compound & space group & system & functional & remark & barrier to splitting gaseous NH3 in r2SCAN [eV] \\
\hline
rhombohedral HfNi6Si4 & R-3m & (02-21) face & DFT (r2SCAN) & on (02−21), with the saddle 0.67 eV below the gas & 0.00 \\